Calculated properties

At the HSE level, Cl(i) in glassy La40O60 (at.%) (remark: this method failed its lab check; a learned potential made the glass) shows a standard deviation of the (0/-1) charge transition level above the VBM across sites of 0.13 eV.